Calculations on BiGeSbO6 in No. 163 with r2SCAN meta-GGA yield a highest polar LO phonon frequency of 701 cm-1.